Simulation summary

When SrCl2·2H2O (space group C2/c, no. 15) is calculated with r²SCAN+rVV10 and r²SCAN, the electron–LO-phonon coupling constant αe is 2.75, the conduction-band polaron binding energy is 113 meV, the polaron mass for electrons is 0.71 m_e, the Frohlich coupling strength for holes is 6.72 and the mean polar LO phonon energy is 40 meV.
When half-Heusler LiZnAs is calculated with r²SCAN, the electron–LO-phonon coupling constant αe is 0.214, the conduction-band polaron binding energy is 7.1 meV, the polaron mass for electrons is 0.093 m_e, the Frohlich coupling strength for holes is 0.438, the hole-polaron binding energy Eb is 15 meV and the polaron effective mass mp* (holes) is 0.39 m_e.
We ran r²SCAN on Y3GaO6 (space group Cmc21) and found that its electron–LO-phonon coupling constant αe is 1.85, its conduction-band polaron binding energy is 131 meV, its polaron mass for electrons is 0.69 m_e, its Frohlich coupling strength for holes is 4.78, its hole-polaron binding energy Eb is 354 meV and its mean polar LO phonon energy is 69 meV.
When SrLaAgTeSe2 (space group Cmcm, no. 63) is calculated with r²SCAN+rVV10 and r²SCAN, the electron–LO-phonon coupling constant αe is 2.55, the conduction-band polaron binding energy is 54 meV, the Frohlich coupling strength for holes is 1.94, the hole-polaron binding energy Eb is 40 meV, the polaron effective mass mp* (holes) is 0.96 m_e and the mean polar LO phonon energy is 21 meV.
We ran r²SCAN on α-TeO2 (space group P4_12_12, no. 92) and found that its electron–LO-phonon coupling constant αe is 2.53, its conduction-band polaron binding energy is 151 meV, its polaron mass for electrons is 1.8 m_e and its mean polar LO phonon energy is 58 meV.
We ran r²SCAN on LaSF (space group P4/nmm) and found that its electron–LO-phonon coupling constant αe is 1.74, its conduction-band polaron binding energy is 75 meV, its polaron mass for electrons is 0.68 m_e, its Frohlich coupling strength for holes is 3.08, its hole-polaron binding energy Eb is 135 meV and its mean polar LO phonon energy is 42 meV.
We ran r²SCAN+rVV10 and r²SCAN on AgInSnSe4 (space group I-4, no. 82) and found that its electron–LO-phonon coupling constant αe is 0.337, its conduction-band polaron binding energy is 7.2 meV, its polaron mass for electrons is 0.14 m_e, its Frohlich coupling strength for holes is 0.713 and its hole-polaron binding energy Eb is 15 meV.
When Y2SeF4 (space group R-3m, no. 166) is calculated with r²SCAN, the electron–LO-phonon coupling constant αe is 2.32, the conduction-band polaron binding energy is 107 meV, the polaron mass for electrons is 0.82 m_e, the Frohlich coupling strength for holes is 3.81, the hole-polaron binding energy Eb is 183 meV and the mean polar LO phonon energy is 45 meV.
We ran r²SCAN+rVV10 and r²SCAN on Cs2CeCl6 (space group P-3m1, no. 164) and found that its electron–LO-phonon coupling constant αe is 66.6 and its mean polar LO phonon energy is 19 meV.
We ran r²SCAN on Zn3TeO6 (space group R3, no. 146) and found that its electron–LO-phonon coupling constant αe is 1.36, its conduction-band polaron binding energy is 82 meV, its polaron mass for electrons is 0.34 m_e, its Frohlich coupling strength for holes is 4.58, its hole-polaron binding energy Eb is 290 meV and its polaron effective mass mp* (holes) is 9.0 m_e.
When beta-K2SO4-type Cs2SeO4 is calculated with r²SCAN, the electron–LO-phonon coupling constant αe is 4.45, the conduction-band polaron binding energy is 117 meV, the polaron mass for electrons is 1.6 m_e and the mean polar LO phonon energy is 25 meV.
When ZnGaAlTe3Se (space group P1) is calculated with r²SCAN+rVV10 and r²SCAN, the electron–LO-phonon coupling constant αe is 0.458, the conduction-band polaron binding energy is 13 meV, the polaron mass for electrons is 0.43 m_e, the Frohlich coupling strength for holes is 0.549, the hole-polaron binding energy Eb is 16 meV and the mean polar LO phonon energy is 28 meV.
We ran r²SCAN on alpha-Bi2Mo3O12 and found that its electron–LO-phonon coupling constant αe is 5.04, its conduction-band polaron binding energy is 266 meV, its Frohlich coupling strength for holes is 3.75, its hole-polaron binding energy Eb is 193 meV and its mean polar LO phonon energy is 49 meV.
We ran r²SCAN on ε-Ag2V4O11 (space group C2/m, no. 12) and found that its electron–LO-phonon coupling constant αe is 3.10, its conduction-band polaron binding energy is 185 meV, its Frohlich coupling strength for holes is 3.14 and its hole-polaron binding energy Eb is 198 meV.
We ran r²SCAN on Ca2Mg(BO3)2 (space group C2/m, no. 12) and found that its electron–LO-phonon coupling constant αe is 3.78, its conduction-band polaron binding energy is 247 meV, its polaron mass for electrons is 2.3 m_e, its Frohlich coupling strength for holes is 5.52 and its mean polar LO phonon energy is 62 meV.
When Ca4GeP4 (space group P42/nmc) is calculated with r²SCAN, the electron–LO-phonon coupling constant αe is 0.827, the conduction-band polaron binding energy is 32 meV, the polaron mass for electrons is 0.60 m_e, the Frohlich coupling strength for holes is 1.14, the hole-polaron binding energy Eb is 44 meV and the polaron effective mass mp* (holes) is 1.3 m_e.
When AsOF (space group P2_1, no. 4) is calculated with r²SCAN+rVV10 and r²SCAN, the electron–LO-phonon coupling constant αe is 3.05, the conduction-band polaron binding energy is 191 meV, the polaron mass for electrons is 3.2 m_e, the Frohlich coupling strength for holes is 3.39, the hole-polaron binding energy Eb is 214 meV and the polaron effective mass mp* (holes) is 4.5 m_e.
When K2PtSe2 (space group Immm) is calculated with r²SCAN+rVV10 and r²SCAN, the electron–LO-phonon coupling constant αe is 1.61, the conduction-band polaron binding energy is 32 meV, the polaron mass for electrons is 0.75 m_e, the Frohlich coupling strength for holes is 2.76, the hole-polaron binding energy Eb is 55 meV and the polaron effective mass mp* (holes) is 3.2 m_e.
We ran r²SCAN on CaLu2S4 (space group Pnma, no. 62) and found that its electron–LO-phonon coupling constant αe is 1.43, its conduction-band polaron binding energy is 56 meV, its polaron mass for electrons is 0.60 m_e, its Frohlich coupling strength for holes is 1.93, its hole-polaron binding energy Eb is 78 meV and its polaron effective mass mp* (holes) is 1.3 m_e.
When Ca2TeF2 (space group I4/mmm, no. 139) is calculated with r²SCAN, the electron–LO-phonon coupling constant αe is 3.83, the conduction-band polaron binding energy is 146 meV and the mean polar LO phonon energy is 35 meV.
We ran r²SCAN on LuCuO2 (space group R-3m, no. 166) and found that its electron–LO-phonon coupling constant αe is 1.56, its conduction-band polaron binding energy is 83 meV, its polaron mass for electrons is 0.93 m_e, its Frohlich coupling strength for holes is 3.90 and its hole-polaron binding energy Eb is 219 meV.
We ran r²SCAN on Mg2AlSbO6 (space group R3, no. 146) and found that its electron–LO-phonon coupling constant αe is 1.63, its conduction-band polaron binding energy is 146 meV, its polaron mass for electrons is 0.58 m_e, its Frohlich coupling strength for holes is 4.77, its hole-polaron binding energy Eb is 451 meV and its mean polar LO phonon energy is 88 meV.
We ran r²SCAN on Sr2NF (space group Fd-3m, no. 227) and found that its electron–LO-phonon coupling constant αe is 2.03, its conduction-band polaron binding energy is 98 meV, its polaron mass for electrons is 0.59 m_e and its mean polar LO phonon energy is 47 meV.
We ran r²SCAN+rVV10 and r²SCAN on BaGe2As2 (space group P42mc) and found that its electron–LO-phonon coupling constant αe is 0.464, its conduction-band polaron binding energy is 7.9 meV, its polaron mass for electrons is 0.31 m_e, its Frohlich coupling strength for holes is 0.443, its hole-polaron binding energy Eb is 7.5 meV and its polaron effective mass mp* (holes) is 0.29 m_e.